First-principles data

At the r²SCAN level, RbDyO2 in R-3m shows an electric field gradient (EFG) Vzz at rubidium nuclei of -12.8 ×10²¹ V/m², a quadrupole asymmetry parameter for rubidium of 0.00, a magnitude of e²qQ/h at the Rb site of 41.4 MHz, a highest NQR transition frequency for Rb of 20.7 MHz, an electric field gradient (EFG) Vzz at oxygen nuclei of 0.22 ×10²¹ V/m² and a quadrupole asymmetry parameter for oxygen of 0.00.

At the r²SCAN level, heidornite (Na2Ca3B5O18S2H2Cl) shows an electric field gradient (EFG) Vzz at chlorine nuclei of 2.13 ×10²¹ V/m², a quadrupole asymmetry parameter for chlorine of 0.60, a magnitude of e²qQ/h at the Cl site of 4.21 MHz and a highest NQR transition frequency for Cl of 2.23 MHz.

At the r2SCAN+rVV10 level, C13SbN2H11Br2 in Cm shows an electric field gradient (EFG) Vzz at nitrogen nuclei of -5.25 ×10²¹ V/m², a quadrupole asymmetry parameter for nitrogen of 0.09, a magnitude of e²qQ/h at the N site of 2.59 MHz, a highest NQR transition frequency for N of 2.00 MHz, an electric field gradient (EFG) Vzz at antimony nuclei of -70.3 ×10²¹ V/m² and a quadrupole asymmetry parameter for antimony of 0.06.

According to r²SCAN, K2Ba(SO4)2 in R-3m has an electric field gradient (EFG) Vzz at potassium nuclei of 0.65 ×10²¹ V/m², a quadrupole asymmetry parameter for potassium of 0.00, a magnitude of e²qQ/h at the K site of 0.943 MHz, a highest NQR transition frequency for K of 0.471 MHz, an electric field gradient (EFG) Vzz at barium nuclei of -13.8 ×10²¹ V/m² and a quadrupole asymmetry parameter for barium of 0.00.

According to r²SCAN, ZnPd2IrSc4 in R-3m has an electric field gradient (EFG) Vzz at palladium nuclei of -1.78 ×10²¹ V/m², a quadrupole asymmetry parameter for palladium of 0.00, a magnitude of e²qQ/h at the Pd site of 28.5 MHz, a highest NQR transition frequency for Pd of 8.54 MHz, an electric field gradient (EFG) Vzz at zinc nuclei of -0.51 ×10²¹ V/m² and a quadrupole asymmetry parameter for zinc of 0.00.

According to r2SCAN+rVV10, Ce2LaCs3Te6 in C2/m has an electric field gradient (EFG) Vzz at lanthanum nuclei of 2.40 ×10²¹ V/m², a quadrupole asymmetry parameter for lanthanum of 0.03, a magnitude of e²qQ/h at the La site of 11.9 MHz and a highest NQR transition frequency for La of 2.56 MHz.

According to r²SCAN, K3CrC6N6 in P21/c has an electric field gradient (EFG) Vzz at chromium nuclei of -0.42 ×10²¹ V/m², a quadrupole asymmetry parameter for chromium of 0.40, a magnitude of e²qQ/h at the Cr site of 1.53 MHz and a highest NQR transition frequency for Cr of 0.786 MHz.

According to r²SCAN, WZr2B6 in P6/mmm has an electric field gradient (EFG) Vzz at zirconium nuclei of 3.89 ×10²¹ V/m², a quadrupole asymmetry parameter for zirconium of 0.00, a magnitude of e²qQ/h at the Zr site of 16.6 MHz, a highest NQR transition frequency for Zr of 4.97 MHz, an electric field gradient (EFG) Vzz at tungsten nuclei of 5.16 ×10²¹ V/m² and a quadrupole asymmetry parameter for tungsten of 0.00.

At the r2SCAN+rVV10 level, La6Si2AsI3 in C2/m shows an electric field gradient (EFG) Vzz at silicon nuclei of 1.04 ×10²¹ V/m², a quadrupole asymmetry parameter for silicon of 0.00, an electric field gradient (EFG) Vzz at arsenic nuclei of 3.36 ×10²¹ V/m², a quadrupole asymmetry parameter for arsenic of 0.04, a magnitude of e²qQ/h at the As site of 25.3 MHz and a highest NQR transition frequency for As of 12.6 MHz.

According to r²SCAN, Sr2PtO4 in Cmce has an electric field gradient (EFG) Vzz at strontium nuclei of -7.56 ×10²¹ V/m², a quadrupole asymmetry parameter for strontium of 0.67, a magnitude of e²qQ/h at the Sr site of 55.8 MHz and a highest NQR transition frequency for Sr of 8.95 MHz.

According to r2SCAN+rVV10, C5H5Ag2Cl2NS in P21/c has an electric field gradient (EFG) Vzz at nitrogen nuclei of -2.43 ×10²¹ V/m², a quadrupole asymmetry parameter for nitrogen of 0.95, a magnitude of e²qQ/h at the N site of 1.20 MHz, a highest NQR transition frequency for N of 1.19 MHz, an electric field gradient (EFG) Vzz at sulfur nuclei of 16.4 ×10²¹ V/m² and a quadrupole asymmetry parameter for sulfur of 0.29.

At the r²SCAN level, Tl2MoO4 in C2 shows an electric field gradient (EFG) Vzz at molybdenum nuclei of 3.75 ×10²¹ V/m², a quadrupole asymmetry parameter for molybdenum of 0.50, a magnitude of e²qQ/h at the Mo site of 2.00 MHz and a highest NQR transition frequency for Mo of 0.573 MHz.

According to r²SCAN, CuAgSbS4 in Imma has an electric field gradient (EFG) Vzz at antimony nuclei of -2.10 ×10²¹ V/m², a quadrupole asymmetry parameter for antimony of 0.78, a magnitude of e²qQ/h at the Sb site of 27.6 MHz and a highest NQR transition frequency for Sb of 7.56 MHz.

According to r2SCAN+U+rVV10, Fe2CoCsCl8 in P-1 has an electric field gradient (EFG) Vzz at cesium nuclei of -7.09 ×10²¹ V/m², a quadrupole asymmetry parameter for cesium of 0.76, a magnitude of e²qQ/h at the Cs site of 0.588 MHz, a highest NQR transition frequency for Cs of 0.118 MHz, an electric field gradient (EFG) Vzz at cobalt nuclei of 8.35 ×10²¹ V/m² and a quadrupole asymmetry parameter for cobalt of 0.23.

At the r²SCAN level, Be2RaN2 in I4/mcm shows an electric field gradient (EFG) Vzz at radium nuclei of -51.2 ×10²¹ V/m², a quadrupole asymmetry parameter for radium of 0.00, an electric field gradient (EFG) Vzz at beryllium nuclei of 1.26 ×10²¹ V/m², a quadrupole asymmetry parameter for beryllium of 0.10, a magnitude of e²qQ/h at the Be site of 1.62 MHz and a highest NQR transition frequency for Be of 0.810 MHz.

According to r²SCAN, GaZn2NiLa in P4/mmm has an electric field gradient (EFG) Vzz at nickel nuclei of 1.32 ×10²¹ V/m², a quadrupole asymmetry parameter for nickel of 0.00, a magnitude of e²qQ/h at the Ni site of 5.16 MHz, a highest NQR transition frequency for Ni of 2.58 MHz, an electric field gradient (EFG) Vzz at zinc nuclei of -8.94 ×10²¹ V/m² and a quadrupole asymmetry parameter for zinc of 0.09.

At the r2SCAN+rVV10 level, C5H3ClCuNS in P21/c shows an electric field gradient (EFG) Vzz at copper nuclei of 8.50 ×10²¹ V/m², a quadrupole asymmetry parameter for copper of 0.61, a magnitude of e²qQ/h at the Cu site of 45.2 MHz, a highest NQR transition frequency for Cu of 24.0 MHz, an electric field gradient (EFG) Vzz at nitrogen nuclei of -6.04 ×10²¹ V/m² and a quadrupole asymmetry parameter for nitrogen of 0.15.

According to r²SCAN, Hf2TaCo in P4/mmm has an electric field gradient (EFG) Vzz at hafnium nuclei of -0.60 ×10²¹ V/m², a quadrupole asymmetry parameter for hafnium of 0.00, a magnitude of e²qQ/h at the Hf site of 48.8 MHz, a highest NQR transition frequency for Hf of 10.5 MHz, an electric field gradient (EFG) Vzz at tantalum nuclei of 3.25 ×10²¹ V/m² and a quadrupole asymmetry parameter for tantalum of 0.00.

At the r²SCAN level, ScHfZnIn in P4mm shows an electric field gradient (EFG) Vzz at scandium nuclei of 0.84 ×10²¹ V/m², a quadrupole asymmetry parameter for scandium of 0.00, a magnitude of e²qQ/h at the Sc site of 4.47 MHz, a highest NQR transition frequency for Sc of 0.958 MHz, an electric field gradient (EFG) Vzz at hafnium nuclei of 16.2 ×10²¹ V/m² and a quadrupole asymmetry parameter for hafnium of 0.00.

According to r²SCAN, Mg2Pt3Ga2 in R-3m has an electric field gradient (EFG) Vzz at magnesium nuclei of -1.42 ×10²¹ V/m², a quadrupole asymmetry parameter for magnesium of 0.00, a magnitude of e²qQ/h at the Mg site of 6.85 MHz, a highest NQR transition frequency for Mg of 2.06 MHz, an electric field gradient (EFG) Vzz at gallium nuclei of 7.84 ×10²¹ V/m² and a quadrupole asymmetry parameter for gallium of 0.00.

According to r²SCAN, AlAuLu in P-62m has an electric field gradient (EFG) Vzz at lutetium nuclei of -9.95 ×10²¹ V/m², a quadrupole asymmetry parameter for lutetium of 0.89, a magnitude of e²qQ/h at the Lu site of 839 MHz, a highest NQR transition frequency for Lu of 165 MHz, an electric field gradient (EFG) Vzz at aluminum nuclei of 0.74 ×10²¹ V/m² and a quadrupole asymmetry parameter for aluminum of 0.16.

At the r²SCAN level, PdVS2 in R-3m shows an electric field gradient (EFG) Vzz at vanadium nuclei of -5.59 ×10²¹ V/m², a quadrupole asymmetry parameter for vanadium of 0.31, a magnitude of e²qQ/h at the V site of 7.03 MHz, a highest NQR transition frequency for V of 1.49 MHz, an electric field gradient (EFG) Vzz at sulfur nuclei of 1.33 ×10²¹ V/m² and a quadrupole asymmetry parameter for sulfur of 0.10.

According to r²SCAN, Ru3NbTi2 in P4/mmm has an electric field gradient (EFG) Vzz at titanium nuclei of -0.51 ×10²¹ V/m², a quadrupole asymmetry parameter for titanium of 0.00, a magnitude of e²qQ/h at the Ti site of 3.04 MHz, a highest NQR transition frequency for Ti of 0.651 MHz, an electric field gradient (EFG) Vzz at niobium nuclei of 1.76 ×10²¹ V/m² and a quadrupole asymmetry parameter for niobium of 0.00.

According to r2SCAN+rVV10, Ba8SbP3I4 in R-3m has an electric field gradient (EFG) Vzz at antimony nuclei of 5.10 ×10²¹ V/m², a quadrupole asymmetry parameter for antimony of 0.00, a magnitude of e²qQ/h at the Sb site of 66.9 MHz, a highest NQR transition frequency for Sb of 20.1 MHz, an electric field gradient (EFG) Vzz at phosphorus nuclei of 1.18 ×10²¹ V/m² and a quadrupole asymmetry parameter for phosphorus of 0.57.